Calculated properties

r²SCAN predicts that La0.7Al0.3O1.5 deposited on 4H-SiC (remark: a learned potential made the glass) has a gate insulator density ρ_ins of 5.406 g/cc and an electronic contribution to the insulator's dielectric constant of 3.782.
r²SCAN predicts that Ga0.9Dy0.1O1.5 deposited on SiGe3 (remark: a learned potential made the glass; this method failed its lab check) has a gate insulator density ρ_ins of 5.430 g/cc and an electronic contribution to the insulator's dielectric constant of 3.456.
r²SCAN predicts that Al0.5Hf0.5O1.07N0.46 deposited on Si (remark: a learned potential made the glass; this method failed its lab check) has a gate insulator density ρ_ins of 6.771 g/cc and an electronic contribution to the insulator's dielectric constant of 4.158.
r²SCAN predicts that amorphous Al0.5Zr0.5O1.07N0.46 on GaN (remark: a learned potential made the glass) has a gate insulator density ρ_ins of 4.34 g/cc and an electronic contribution to the insulator's dielectric constant of 4.42.
r²SCAN predicts that Al0.6Hf0.4O1.7 deposited on Si (remark: a learned potential made the glass; this method failed its lab check) has a gate insulator density ρ_ins of 5.740 g/cc and an electronic contribution to the insulator's dielectric constant of 3.253.
r²SCAN predicts that Ta0.6Y0.4O2.1 deposited on MoTe2 monolayer (remark: a learned potential made the glass; this method failed its lab check) has a gate insulator density ρ_ins of 6.643 g/cc and an electronic contribution to the insulator's dielectric constant of 3.876.
r²SCAN gives B0.6Si0.4O1.7 deposited on MoS2 monolayer (remark: a learned potential made the glass; this method failed its lab check) a gate insulator density ρ_ins of 1.827 g/cc and an electronic contribution to the insulator's dielectric constant of 2.000.